First-principles data

- Zr₃N₂ [R-3c]: r2SCAN meta-GGA minimum plasma energy ħω_p over all directions 2.68 eV, maximum plasma frequency over all directions 3.71 eV, plasma frequency along the a axis 2.68 eV, plasma frequency along the b axis 2.68 eV, c-axis plasma frequency 3.71 eV, square root of the Fermi-surface average of v_F² 3.76 10⁵ m/s